Simulation summary

Task: estimate the r2SCAN+rVV10 result for Cs2RhO3 (No. 63).
Answer: net moment 0.00 μB/formula unit

Task: estimate the DFT-r2SCAN result for CaMg4O5 (No. 87).
Answer: total spin moment per formula unit 0.00 μB

Q: What does DFT-PBEsol give for Ti3TaO7 (C2221) (remark: another spin order may be lower)?
A: The magnetic moment is 0.96 μB per formula unit.

Task: estimate the DFT-PBE result for ZrCoCuAs (No. 141) (remark: another spin order may be lower).
Answer: total magnetization 1.15 μB per formula unit

Task: estimate the r2SCAN+rVV10 result for Na2TiSe2S (No. 59).
Answer: total magnetic moment 0.00 μB per formula unit

Task: estimate the HSE12s result for cubic double perovskite Sr2MnTeO6 (remark: not the ground state).
Answer: magnetic moment per formula unit 5.0 μB

Q: What does PBEsol+D3 give for ErSBr (Pmmn) (remark: another spin order may be lower)?
A: The magnetic moment per formula unit is 3.0 μB.

Task: estimate the r2SCAN+rVV10 result for Ca2HfSnN4 (No. 12).
Answer: magnetic moment per formula unit 0.00 μB

Q: What does DFT-PBEsol give for Heusler MnRh2Sn (remark: other calculations of this phase find no net moment)?
A: The net magnetic moment is 4.69 μB/formula unit.

Task: estimate the DFT-r2SCAN result for MnCr2B4 (No. 71) (remark: other calculations of this phase find no net moment).
Answer: net magnetic moment 3.12 μB/formula unit

Q: What does DFT-r2SCAN give for MnP-type FeP (No. 62)?
A: The total spin moment is 0.00 μB/formula unit.

Q: What does r2SCAN+D4 give for YMoN2I2 (No. 11) (remark: the magnetic order is undecided)?
A: The total magnetic moment is 0.00 μB/formula unit.